Computed values

compound	symmetry	system	functional	remark	result
NaDySe2	R-3m, rhombohedral	missing selenium atom (VSe)	DD-RSH-CAM	further charges may be stable; 4f levels left out	trap level E_t − E_v (+/2+) 2.04 eV; trap depth E_c − E_t (+/2+) 1.06 eV; trap level E_t − E_v (0/+) 2.71 eV; trap depth E_c − E_t (0/+) 0.39 eV
FeIr	C2/m	-	r2SCAN meta-GGA	-	bulk modulus B_0 241 GPa
LiTlPbCl6	P-31c, trigonal	-	r2SCAN+rVV10	-	formation energy -1.36 eV per atom
BaPtP	P-6m2, hexagonal	-	r2SCAN meta-GGA	-	shortest Pt–P bond length 2.40 Å; shortest Ba–Pt bond length 3.41 Å
Ba2GeO4	P2_1/c, monoclinic	iron atom occupying a germanium lattice site (FeGe)	r2SCAN with HSE06 band edges	further charges may be stable	zero-phonon line energy E_ZPL for capture of an electron by the defect with charge 0 3.01 eV; reorganization energy for electron capture by the q = 0 defect 1.37 eV; average vibrational quantum for electron capture by a centre of charge 0 73 meV; lower bound on the Huang–Rhys factor S for electron capture in charge state 0 18.7; photoluminescence peak energy for radiative recombination of a conduction-band electron with the defect in charge state 0 1.64 eV
CoRu3	P-6m2	99Ru Mössbauer spectrum	r2SCAN meta-GGA	-	⟨δ⟩ relative to Ru metal 0.06 mm/s
Y2Ni4RhSi3	P-4m2, tetragonal	-	r2SCAN meta-GGA	-	average volume of yttrium atoms by Bader partitioning 14.2 Å3; average volume of nickel atoms by Bader partitioning 14.4 Å3; average volume of rhodium atoms by Bader partitioning 18.0 Å3; average volume of silicon atoms by Bader partitioning 15.2 Å3
GaAuBi2	R3m, rhombohedral	-	r2SCAN meta-GGA	-	average DOS within approximately ±0.2 eV of the Fermi level 0.510 states/eV per atom; ⟨v_F⟩ 6.104 10⁵ m/s